Task: estimate the Meep, on r²SCAN with the gap of HSE06 result for Rh3Ir5Sb8Se6S2 (#146) (gap: HSE06).
Answer: mask-induced best-focus difference between two pitches 7.9 nm and contrast for dense lines and spaces on the mask 92.8 %

Q: What does Meep, on r²SCAN give for Sc2ZrRu3 (P-3m1) (gap: HSE06)?
A: The mask-induced best-focus difference between two pitches is 13.1 nm and the contrast for dense lines and spaces on the mask is 90.9 %.